Calculated properties

r²SCAN gives Zn₈Au₂₄La₄Ba₁₁Cs [P6/mmm, #191] a volume of the conventional unit cell (Z = 1) of 1312 Å³ and a volume per atom of 27.33 Å³.
GGA-PBEsol gives Ta₂ScLuO₈ [C2, #5] a unit cell volume (24 atoms) of 272.0 Å³ and a volume per atom of 11.33 Å³.
r²SCAN predicts that Mo₃V₂Nb₄ [P3̄m1, #164] has a unit cell volume (Z = 1) of 144.9 Å³ and a volume per atom of 16.10 Å³.
r²SCAN+rVV10 predicts that CaBeO₄H₄ [Fdd2, #43] has a unit cell volume of 658.4 Å³ and a number of formula units Z of 8.
r²SCAN+U gives UTlO₃ [Pm3̄m, #221] a unit cell volume of 81.40 Å³, a number of atoms in the cell of 5 and a volume per atom of 16.28 Å³.
GGA-PBEsol gives Al₂CuIr₂MnZr₂ [Fmm2, #42] a cell volume V of 954.1 Å³ and a number of atoms in the cell of 64.
HSEsol predicts that GaPb₁₁Cs₁₂Br₂₄Cl₁₂ [Cm, #8] has a unit cell volume of 4301 Å³ and a number of formula units Z of 2.
PET-OMat-S (machine-learned potential) predicts that Ga₅AlP₄Bi₂ [Pmm2, #25] has a volume of the conventional unit cell of 294.2 Å³, a number of formula units Z of 1 and a volume per atom of 24.51 Å³.
r²SCAN predicts that RuY₃O₇ [Amm2, #38] has a unit cell volume (44 atoms) of 561.0 Å³.
r²SCAN predicts that InAg₆Sr₁₂ [Im3̄, #204] has a conventional cell volume of 1422 Å³ and a number of formula units Z of 2.
r²SCAN gives Pt5Ga2Al [Pbam] a cell volume of 236.2 Å³, a number of atoms in the cell of 16 and a volume per atom of 14.76 Å³.
PET-OMAD-S (machine-learned potential) predicts that A15 Cr₃Ge has a cell volume of 92.81 Å³ and a number of atoms in the cell of 8.
rSCAN predicts that blue gold (In₂Au) has a unit cell volume of 283.6 Å³ and a number of formula units Z of 4.
HSE gives CrNbN [P4/nmm, #129] a unit-cell volume of 65.25 Å³, a number of formula units Z of 2 and a volume per atom of 10.87 Å³.
PET-OMAD-S (machine-learned potential) predicts that W₂Ca₂N₅ [C2/m, #12] has a cell volume (Z = 2) of 259.7 Å³ and a volume per atom of 14.43 Å³.
revPBE+D3 gives GdFeO₃ (gadolinium orthoferrite) [Pnma, #62] a unit cell volume of 230.0 Å³ and a number of atoms in the cell of 20.
PET-OMat-S (machine-learned potential) gives Al₂AgNiRu [I4mm, #107] a unit-cell volume (Z = 2) of 139.3 Å³.
PET-OMat-S (machine-learned potential) predicts that GeSi₇ [R3m, #160] has a unit cell volume (hexagonal axes, 24 atoms) of 498.4 Å³.
GGA-PBEsol gives BaSrLi2S2F2 [P4mm] a volume of the unit cell of 145.8 Å³ and a number of formula units Z of 1.
PET-OMAD-S (machine-learned potential) predicts that Ge5Si7 [Pmm2] has a cell volume (Z = 1) of 252.1 Å³.
HSE03 gives NiAs-type titanium(II) sulfide a conventional cell volume of 57.82 Å³ and a number of atoms in the cell of 4.
r²SCAN+U gives NiZnTl₂F₆ [P4/mmm, #123] a unit cell volume (Z = 1) of 138.3 Å³.
SevenNet-l3i5 (machine-learned potential) predicts that double perovskite WCdBa₂O₆ has a cell volume (Z = 4) of 613.8 Å³.
PBEsol0+SOC predicts that ZnSn₂PbSeS₃ [Cm, #8] has a unit cell volume of 397.9 Å³ and a number of formula units Z of 2.